r2SCAN+U, at 300 K with vibrations gives double perovskite Tb₂NiMnO₆ a vibrationally corrected r²SCAN+U equilibrium volume at room temperature of 11.02 Å³ per atom.